## rhombohedral Ba2IrSi (#160)
r²SCAN+rVV10 results
permittivity at 633 nm (ε1): -1.9
permittivity at 633 nm (ε2): 11

## rock-salt CdS, p-type conduction
HSE06 + SOC results
highest power factor over relaxation time (300 K): 130 ×10¹⁰ W/(m K² s)
highest power factor over relaxation time (600 K): 230 ×10¹⁰ W/(m K² s)
highest power factor over relaxation time (900 K): 290 ×10¹⁰ W/(m K² s)

## cubic Pb2Ac2O7 (#227)
DFT-r2SCAN results
energy above hull: 0.0 meV/atom
cohesive energy: 5.27 eV/atom
density: 9.22 g/cm³
formation energy with spin-orbit coupling: -2.259 eV/atom

## tetragonal CoCuAuNi2 (#99)
DFT-PBEsol results
net moment: 0.50 μB/atom

## orthorhombic Ba2PtCuAl4 (#38)
DFT-r2SCAN results
unscreened plasma energy of free electrons: 3.76 eV
least unscreened plasma energy over polarisations: 2.65 eV
lowest plasmon: 11.14 eV
plasmonic quality −ε1/ε2 at 633 nm: 0.21
sunlight absorbed by an opaque piece: 45 %
daylight through a 10 nm film: 39 %

## orthorhombic LaAlTe3 (#62)
r²SCAN+rVV10 results
energy above hull: 78 meV/atom
cohesive energy: 4.22 eV/atom
density: 6.08 g/cm³
formation energy with spin-orbit coupling: -1.120 eV/atom

## B2 LuMg
DFT-r2SCAN results
energy of formation: -0.04 eV/atom

## tetragonal Zr3Ru2Pt (#123)
DFT-r2SCAN results
permittivity at 633 nm (ε1): -0.13
permittivity at 633 nm (ε2): 16

## monoclinic Rb2K2AuICl2 (#10)
rev-vdW-DF2 results
energy of mixing from Rb4AuICl2 and K4AuICl2 in the P2/m structure: 11.16 meV/atom

## monoclinic GaAl2As3 (#9), As antisite on the Ga site, in the growth that favours it most
r²SCAN with HSE06 band edges results
formation energy with Fermi level at valence band top (charge +2): 0.13 eV
formation energy with Fermi level at valence band top (charge +1): 0.67 eV
formation energy with Fermi level at valence band top (charge 0): 1.66 eV
formation energy with Fermi level at valence band top (charge -1): 3.65 eV
formation energy with Fermi level at valence band top (charge -2): 5.76 eV
formation energy with Fermi level at valence band top (charge -3): 8.44 eV

## SiO2(001) [P4_12_12] on InGaN2(010) [Pmc2_1] [wurtzite (10-10)]
r²SCAN+rVV10 results
work of separation: 2.50 J/m²
shortest distance across: 1.73 Å
interface dipole: 2.82 eV

## orthorhombic IrGa2 (#71)
DFT-r2SCAN results
energy of formation: -0.37 eV/atom